First-principles data

RhNiV$_{2}$ (space group #123)
functional: r2SCAN
hull distance: 36 meV per atom
cohesive energy per atom: 5.17 eV per atom
DOS at the Fermi level: 0.90 per eV per atom
Sommerfeld constant without mass enhancement: 8.52 mJ/(mol K²)
crystal density: 8.75 g/cm^3

CuRhBa$_{2}$N (space group #123)
functional: r2SCAN+rVV10
hull distance: 60 meV per atom
cohesive energy per atom: 4.22 eV per atom
DOS at the Fermi level: 0.40 per eV per atom
Sommerfeld constant without mass enhancement: 4.70 mJ/(mol K²)
crystal density: 6.25 g/cm^3